Computed values

Within DFT (PBEsol), PbRu2SnO6 (space group P4/mmm) is found to have a cell volume V (Z = 1) of 120.7 Å³ and a volume per atom of 12.07 Å³.
SrZn2Sb2 (space group P-3m1) was studied in DFT (PBEsol), where its conventional cell volume (5 atoms) equals 132.5 Å³ and its volume per atom equals 26.50 Å³.
Within r2SCAN meta-GGA, Cd2SiO4 (space group Fddd) is found to have a volume of the unit cell of 700.6 Å³ and a number of atoms in the cell of 56.
In2PAs (space group P-4m2) was studied in GFN1-xTB (tight binding), where its unit cell volume equals 218.3 Å³ and its number of formula units Z equals 2.
Within DFT (PBEsol), SrFeRuO6 (space group P312) (remark: doubtful) is found to have a unit cell volume (9 atoms) of 115.2 Å³.
Within DFT (PBE), RbGa3C5 (space group Amm2) is found to have a unit cell volume (Z = 2) of 424.3 Å³ and a volume per atom of 23.57 Å³.
Na2AsGeH (space group P2_1/m) was studied in rev-vdW-DF2, where its unit cell volume (Z = 2) equals 202.7 Å³.
Ba2ZnPb (space group Fm-3m) was studied in PBEsol+D3(BJ), where its volume of the conventional unit cell equals 532.2 Å³ and its number of atoms in the cell equals 16.